First-principles data

r²SCAN run on CoRu5Ir6 (space group Immm) finished: ρλ figure of merit along the worst transport axis = 10.0 ×10⁻¹⁶ Ω m²